Calculated properties

DD-RSH-CAM run on ordered Ga₀.₇₅Al₀.₂₅N [Pm], Si substituting for Ga, Wyck. 1b, frac. coords. 0.0 0.5 0.5 finished: transition level ε(+1/0) measured from the VBM = 4.22 eV, transition level ε(+1/0) measured down from the CBM = 0.04 eV
r2SCAN with HSE06 band edges run on Ba8 In8 O19 [Cm], F substituting for O, Wyck. 4b, frac. coords. 0.28 0.39 0.22 (remark: further charges may be stable) finished: transition level ε(+1/-1) measured from the VBM = 2.15 eV, transition level ε(+1/-1) measured down from the CBM = 0.36 eV
DD-RSH-CAM run on 4H-SiC, Y substituting for C, crystallographic site 2a located at 0, 0, 0.19 (remark: further charges may be stable) finished: transition level ε(+3/+2) measured from the VBM = 1.34 eV, transition level ε(+3/+2) measured down from the CBM = 2.01 eV, transition level ε(+2/+1) measured from the VBM = 2.10 eV, transition level ε(+2/+1) measured down from the CBM = 1.26 eV, transition level ε(+1/-1) measured from the VBM = 2.70 eV, transition level ε(+1/-1) measured down from the CBM = 0.66 eV
r2SCAN with HSE06 band edges run on Ba2 Si1 [Pnma], P substituting for Si (remark: further charges may be stable) finished: transition level ε(+1/0) measured from the VBM = 0.30 eV, transition level ε(+1/0) measured down from the CBM = 0.00 eV
r2SCAN+rVV10 with HSE06 band edges run on Ba2 O1 Te1 [P4/nmm], interstitial H finished: transition level ε(+1/-1) measured from the VBM = 2.05 eV
r2SCAN with HSE06 band edges run on SrAgAsO4 [Cmcm], Sr vacancy (remark: further charges may be stable) finished: transition level ε(0/-1) measured from the VBM = 0.78 eV, transition level ε(0/-1) measured down from the CBM = 2.34 eV, transition level ε(-1/-2) measured from the VBM = 1.03 eV, transition level ε(-1/-2) measured down from the CBM = 2.10 eV
r2SCAN with HSE06 band edges run on Al1 Ba1 F1 O4 Sr2 [I4/mcm], Ni substituting for Al finished: transition level ε(+1/0) measured from the VBM = 0.88 eV, transition level ε(+1/0) measured down from the CBM = 5.24 eV, transition level ε(0/-1) measured from the VBM = 2.69 eV, transition level ε(0/-1) measured down from the CBM = 3.42 eV, transition level ε(-1/-2) measured from the VBM = 4.53 eV, transition level ε(-1/-2) measured down from the CBM = 1.59 eV
r2SCAN run on non-crystalline Si₂N₂O, F substituting for O, site average (remark: the same calculation in HSE06 failed its lab check in oxides; a learned potential made the glass) finished: transition level ε(+1/0) measured from the VBM = 2.24 eV, transition level ε(0/-1) measured from the VBM = 2.08 eV, transition level ε(+1/-1) measured from the VBM = 2.16 eV
r2SCAN with HSE06 band edges run on Cu4 P8 Si1 [I4₁/a], O substituting for P, Wyck. 16f, x/a = 0.09, y/b = 0.14, z/c = 0.37 finished: transition level ε(+1/-1) measured from the VBM = 1.00 eV, transition level ε(+1/-1) measured down from the CBM = 0.93 eV
HSE06 run on B1 O2 Se1 Y1 [Cmc2₁], Zr substituting for Y finished: transition level ε(+1/0) measured from the VBM = 2.15 eV, transition level ε(+1/0) measured down from the CBM = 1.13 eV, transition level ε(0/-1) measured from the VBM = 3.06 eV, transition level ε(0/-1) measured down from the CBM = 0.22 eV
r2SCAN+rVV10 with HSE06 band edges run on CaAl2Si2-type BaCd₂As₂ [P3̄m1], vacant Cd site finished: transition level ε(0/-1) measured from the VBM = 0.01 eV, transition level ε(0/-1) measured down from the CBM = 0.97 eV, transition level ε(-1/-2) measured from the VBM = 0.05 eV, transition level ε(-1/-2) measured down from the CBM = 0.93 eV
DD-RSH-CAM run on As1 F6 K1 [R3̄m], Si substituting for As (remark: further charges may be stable) finished: transition level ε(+1/0) measured from the VBM = 4.89 eV, transition level ε(+1/0) measured down from the CBM = 8.32 eV, transition level ε(0/-1) measured from the VBM = 5.42 eV, transition level ε(0/-1) measured down from the CBM = 7.80 eV
DD-RSH-CAM run on Ge1 O5 Sr3 [P4/ncc], Sb substituting for Ge finished: transition level ε(+1/-1) measured from the VBM = 3.86 eV, transition level ε(+1/-1) measured down from the CBM = 2.45 eV
r2SCAN+rVV10 with HSE06 band edges run on Ge1 In2 Se1 [I4̄2d], vacant Se site finished: transition level ε(+2/0) measured from the VBM = 0.22 eV, transition level ε(+2/0) measured down from the CBM = 0.27 eV
DD-RSH-CAM run on H4 Rb2 Zn1 [Pnma], native Zn interstitial finished: transition level ε(+2/+1) measured from the VBM = 3.46 eV, transition level ε(+2/+1) measured down from the CBM = 3.42 eV, transition level ε(+1/0) measured from the VBM = 3.76 eV, transition level ε(+1/0) measured down from the CBM = 3.11 eV, transition level ε(0/-1) measured from the VBM = 5.75 eV, transition level ε(0/-1) measured down from the CBM = 1.13 eV
r2SCAN with HSE06 band edges run on S2 Se1 Zn3 [Cc], F substituting for Se finished: transition level ε(+1/-1) measured from the VBM = 2.24 eV, transition level ε(+1/-1) measured down from the CBM = 0.74 eV